Simulation summary

ZnZr3 [No. 139] by PET-OMAD-S (machine-learned potential) -> unit cell volume (8 atoms) 158.5 Å³, volume per atom 19.81 Å³
TaNb3AsP3 [Pmm2] by HISS+SOC -> unit cell volume (8 atoms) 127.1 Å³
ZnTe [P63mc] by bond-order (force field) -> unit cell volume 219.2 Å³, number of atoms in the cell 8
LiSePS [Pm] by vdW-DF2 -> unit cell volume 87.43 Å³, number of atoms in the cell 4
barium orthosilicate (Ba2SiO4) [No. 139] by TM -> unit cell volume (14 atoms) 194.4 Å³
Sn2HfS6 [No. 148] by r2SCAN+D3(BJ) -> unit cell volume (hexagonal axes) 623.7 Å³, number of formula units Z 3
NaLaPb2O6 [Amm2] by MACE-MPA-0 (machine-learned potential) -> unit cell volume 311.0 Å³, number of atoms in the cell 20, volume per atom 15.55 Å³
TaBiBa2O6 [No. 123] by PBEsol -> unit cell volume (10 atoms) 159.9 Å³